phonons alone in r2SCAN, at 300 K gives B11 ZrAg a mean free path of electrons at 300 K in r2SCAN of 8.6 nm. phonons alone in r2SCAN, at 300 K predicts that half-Heusler MgCuSb has a mean free path of electrons at 300 K in r2SCAN of 27.4 nm. phonons alone in r2SCAN, at 300 K predicts that Na$_2$PtH$_2$ (sodium platinum hydride) [Immm] has a mean free path of electrons at 300 K in r2SCAN of 33.8 nm. phonons alone in r2SCAN, at 300 K gives WTa2CN2 [#38] a mean free path of electrons at 300 K in r2SCAN of 22.1 nm.